Calculated properties

DFT-HSE06 predicts that Ca[B(OH)4]2 in P-1 has a calculated band gap of 7.74 eV.
WC predicts that Ba₃Zn₂Sb₄ in C2/m has a calculated band gap of 0.00 eV.
rVV10 predicts that Zr₂WC₂ in R3m (constrained to the Ti₂WC₂ lattice) has a calculated band gap of 0.00 eV.
DFT-PBEsol gives Ba₂MgB₂N₄ in I4̄2d a calculated band gap of 2.75 eV.
DFT-HSE06 gives Bi₄TeS₅ in C2/m a calculated band gap of 1.03 eV.
PBEsol+DMFT gives HfNi4Li in F-43m a calculated band gap of 0.00 eV.
DFT-HSE06 gives CsTbZnSe3 in Cmcm (remark: 4f levels left out) a calculated band gap of 2.99 eV.
DFT-HSE06 gives KNaPb₂F₆ in P2₁/c a calculated band gap of 4.95 eV.
r2SCANh gives Th3P4-type Th₃Sb₄ a calculated band gap of 0.53 eV.
rMS-RPBEl gives YScSeS in Cm a calculated band gap of 0.00 eV.
rVV10 predicts that In₂SiS₃ in P1̄ has a calculated band gap of 1.43 eV.
DFT-r2SCAN predicts that V₂RhPt₉ in P4/mmm has a calculated band gap of 0.00 eV.
RS-DDH gives BeH₂ in I4̄2d (-3.6% [100] uniaxial strain) a calculated band gap of 6.85 eV.
DFT-HSE06 predicts that In₂GaAs₂P in Cm has a calculated band gap of 0.89 eV.
DFT-HSE06 predicts that K3Cu2Cl6 in Immm has a calculated band gap of 0.00 eV.
DFT-r2SCAN gives Mn2CoIr9 in P4/mmm a calculated band gap of 0.00 eV.